First-principles data

compound	space group	theory	formation energy [eV/atom]	experimental value
MnTa2N4	Fd-3m	r²SCAN	-1.07	-
Nb2CS2	R-3m	r2SCAN+rVV10	-1.02	-
LiLu2Sb3	P63/mmc	r2SCAN+rVV10	-0.89	-
3C-SiC	F-43m	DFT-LDA	-0.27	formation enthalpy -65.3 kJ/mol (cubic, beta, 298.15 K)